We ran rVV10 on silicon monosulfide in Cmc2_1 and found that its cell volume V is 178.7 Å³, its number of formula units Z is 4 and its volume per atom is 22.33 Å³.
When PbSc2GeO6 in R3 is calculated with HISS, the unit-cell volume (hexagonal axes) is 363.6 Å³ and the number of atoms in the cell is 30.
We ran r2SCAN on spinel Sc2MgTe4 and found that its volume of the conventional unit cell is 1776 Å³ and its number of formula units Z is 8.
When Ca2MgPt2 in Immm is calculated with PBEsol, the unit cell volume is 215.2 Å³, the number of atoms in the cell is 10 and the volume per atom is 21.52 Å³.
We ran r2SCAN on Ga2Mg2O3 in C2/m and found that its unit-cell volume is 1666 Å³ and its number of formula units Z is 20.
When lithium borocarbide in P-6m2 is calculated with r2SCAN, the unit cell volume is 22.98 Å³, the number of formula units Z is 1 and the volume per atom is 7.660 Å³.
When potassium pentafluoroaluminate in P4/mmm is calculated with r2SCAN, the cell volume is 128.6 Å³ and the number of atoms in the cell is 8.
When GaNiTlF6 in P-31c is calculated with PBE+U, the cell volume V is 247.3 Å³ and the number of formula units Z is 2.